Within r2SCAN+rVV10 with HSE06 band edges, a terbium-on-sodium substitution (TbNa) in NaSmSe2 (space group #166) (remark: further charges may be stable; 4f levels left out) is found to have a (+2/+1) thermodynamic transition level above the valence band edge of 2.40 eV, a (+2/+1) thermodynamic transition level below the conduction band edge of 0.14 eV, a (+1/0) thermodynamic transition level above the valence band edge of 2.50 eV and a (+1/0) thermodynamic transition level below the conduction band edge of 0.04 eV.
P on S's site in GeS (space group P21/m) was studied in r2SCAN+rVV10 with HSE06 band edges (remark: The perfect crystal gains by a distortion that a defect or a carrier set off in another calculation, so it is probably unstable at 0 K, and these numbers are for the undistorted form), where its (0/−1) thermodynamic transition level above the valence band edge equals 0.01 eV and its (0/−1) thermodynamic transition level below the conduction band edge equals 0.46 eV.
Within HSE, magnesium on a lattice site (MgC) in cubic diamond (C) is found to have a (+1/0) thermodynamic transition level above the valence band edge of 1.32 eV, a (+1/0) thermodynamic transition level below the conduction band edge of 3.99 eV, a (0/−1) thermodynamic transition level above the valence band edge of 2.10 eV, a (0/−1) thermodynamic transition level below the conduction band edge of 3.20 eV, a (−1/−2) thermodynamic transition level above the valence band edge of 2.92 eV and a (−1/−2) thermodynamic transition level below the conduction band edge of 2.38 eV.
An antimony-on-tin substitution (SbSn) in Ba5SnTe6 (space group #12) was studied in r2SCAN+rVV10 with HSE06 band edges (remark: further charges may be stable), where its (+1/−1) thermodynamic transition level above the valence band edge equals 1.66 eV, its (+1/−1) thermodynamic transition level below the conduction band edge equals 0.64 eV, its (−1/−2) thermodynamic transition level above the valence band edge equals 1.98 eV, its (−1/−2) thermodynamic transition level below the conduction band edge equals 0.32 eV, its (−2/−3) thermodynamic transition level above the valence band edge equals 2.01 eV and its (−2/−3) thermodynamic transition level below the conduction band edge equals 0.28 eV.
Within r2SCAN with HSE06 band edges, a zinc vacancy (VZn) in ZnSc2S4 (space group #227) is found to have a (+2/−2) thermodynamic transition level above the valence band edge of 0.40 eV and a (+2/−2) thermodynamic transition level below the conduction band edge of 1.17 eV.
Within HSE, an oxygen vacancy (VO) in Ba2LaTaO6 (space group #12) (8j, frac. coords. 0.04 0.27 0.31) (remark: further charges may be stable) is found to have a (+2/+1) thermodynamic transition level above the valence band edge of 3.70 eV, a (+2/+1) thermodynamic transition level below the conduction band edge of 1.40 eV, a (+1/0) thermodynamic transition level above the valence band edge of 4.39 eV and a (+1/0) thermodynamic transition level below the conduction band edge of 0.71 eV.
B on Si's site in α-Si3N4 (space group P31c) (site 6c at 0.09 0.83 0.29) was studied in HSE (remark: further charges may be stable), where its (0/−1) thermodynamic transition level above the valence band edge equals 0.91 eV and its (0/−1) thermodynamic transition level below the conduction band edge equals 5.22 eV.
A magnesium-on-scandium substitution (MgSc) in ordered Sc0.125Al0.875N (space group #8) was studied in r2SCAN with HSE06 band edges (remark: further charges may be stable), where its (0/−1) thermodynamic transition level above the valence band edge equals 1.22 eV and its (0/−1) thermodynamic transition level below the conduction band edge equals 4.13 eV.
A potassium-on-barium substitution (KBa) in yavapaiite-type BaHf(PO4)2 was studied in HSE (remark: further charges may be stable), where its (0/−1) thermodynamic transition level above the valence band edge equals 0.65 eV and its (0/−1) thermodynamic transition level below the conduction band edge equals 6.17 eV.
Within r2SCAN with HSE06 band edges, a magnesium-on-copper substitution (MgCu) in Ca2CuZn2P3 (space group #194) is found to have a (+1/0) thermodynamic transition level above the valence band edge of 0.86 eV and a (+1/0) thermodynamic transition level below the conduction band edge of 0.02 eV.
A native cadmium interstitial (Cd_i) in ordered Cd0.5Zn0.5Se (space group #115) was studied in r2SCAN+rVV10 with HSE06 band edges (remark: further charges may be stable), where its (+1/0) thermodynamic transition level above the valence band edge equals 1.72 eV and its (+1/0) thermodynamic transition level below the conduction band edge equals 0.12 eV.
Within HSE, a zirconium-on-lanthanum substitution (ZrLa) in LaAgOTe (space group #129) is found to have a (+1/0) thermodynamic transition level above the valence band edge of 1.45 eV, a (+1/0) thermodynamic transition level below the conduction band edge of 0.95 eV, a (0/−1) thermodynamic transition level above the valence band edge of 2.03 eV and a (0/−1) thermodynamic transition level below the conduction band edge of 0.37 eV.